Calculated properties

With r²SCAN+rVV10, we obtain for a Ti3AlC2(0001)/α-W(110) stack an ideal work of separation of 4.91 J/m^2, a shortest interfacial contact distance of 2.62 Å and a work function of Ti3AlC2 minus that of W of -0.264 eV.